DFT results

CaLa2SnO6 [R-3]
functional: r²SCAN+U, scaled to measurement
photoluminescence (PL) emission energy of divalent manganese from r2SCAN with a Hubbard U correction: 1.95 eV

MgZnSeS [P3m1]
functional: r²SCAN+U, scaled to measurement
photoluminescence (PL) emission energy of divalent manganese from r2SCAN with a Hubbard U correction: 2.33 eV